Computed values

compound & space group & method & result \\
\hline
rock-salt rubidium hydride & Fm-3m & PET-OMAD-S (machine-learned potential) & cell volume 208.9 Å³; number of atoms in the cell 8 \\
Bi3SbTe6 & R-3m & MACE-MPA-0+D3(BJ) (machine-learned potential) & unit-cell volume (hexagonal axes) 2002 Å³; number of formula units Z 6; volume per atom 33.37 Å³ \\
Y5RuIr4 & P4/mmm & DFT (r2SCAN) & unit cell volume 198.2 Å³; number of formula units Z 1; volume per atom 19.82 Å³ \\
SnSi7 & P3m1 & PET-OMAD-S (machine-learned potential) & unit cell volume 172.6 Å³; number of atoms in the cell 8 \\
La2CuZnSi2 & Amm2 & hybrid DFT (HSE06) & conventional cell volume 265.5 Å³; number of atoms in the cell 12 \\
Nb4Mg2O7 & P4/mmm & DFT (PBE) & cell volume V (13 atoms) 152.1 Å³ \\
NbCu2TlS4 & P2 & r2SCAN+rVV10 & cell volume 194.6 Å³; number of atoms in the cell 8 \\
BiIn2SbTe4 & P2/m & DFT (r2SCAN) & volume of the unit cell (8 atoms) 263.0 Å³ \\